Calculated properties

Within r²SCAN, hexagonal Fe3Sn is found to have a net moment per formula unit of 7.98 μB.

POIBr2 (Pnma, No. 62) was studied in r²SCAN+D4, where its total spin moment equals 0.00 μB per formula unit.

Within r²SCAN, GdMg2P2 (P-3m1, No. 164) is found to have a net moment of 0.00 μB/formula unit.

Within r²SCAN, ZnF2 (C2/m) is found to have a net moment of 0.00 μB/formula unit.

Within r²SCAN+U, beta-manganese(IV) oxide (P4_2/mnm, No. 136) is found to have a total magnetic moment of 0.00 μB/formula unit.

CaCuFeGe2 (I-4m2, No. 119) was studied in HSE (remark: not the ground state), where its magnetic moment per formula unit equals 2.87 μB.

Within optB88-vdW, MoReTe4 (P-6m2, No. 187) is found to have a magnetic moment per formula unit of 0.42 μB.

Within r²SCAN, Li3MgB5 (P-3m1, No. 164) is found to have a magnetic moment of 0.00 μB/formula unit.